First-principles data

PdTi₂Zr (P4/mmm, #123); DFT (r2SCAN); maximum ρλ over the transport axes: 16.8 ×10⁻¹⁶ Ω m²